Simulation summary

rev-vdW-DF2 gives KAu (Pm-3m) a formation energy from the elements of -0.30 eV atom⁻¹.

r2SCAN+rVV10 predicts that Cu2FeGaS4 (I-4) has an atomic volume of 18.2 Å³/atom.

DFT-PBEsol gives MgZn2Se3 (I-4m2) (remark: without LO-TO splitting) a highest Γ-point phonon frequency of 320 cm⁻¹.

DFT-r2SCAN predicts that YbIrAs (P-62m) (ISPIN = 1) has a bulk modulus B of 140 GPa.